DFT results

Compound  Symmetry  Method  Mean surface energy of the equilibrium shape [J/m²]  Share of the equilibrium shape on its main form of face [%]  Flatness of the equilibrium shape  Elongation of the equilibrium shape  Sphericity of the equilibrium shape  Formation energy of a 5 nm particle [eV per atom]
hexagonal O5V2  P6_3/m, No. 176  r2SCAN+D4  0.24  82  1  3.1  0.79  -2.438
MgHf2Ni9  R-3m  DFT-r2SCAN  2.25  22  1.03  1  0.96  -0.100
triclinic BiCs2S3Tl  P-1, No. 2  r2SCAN+rVV10  0.24  16  1.34  1.07  0.92  -0.805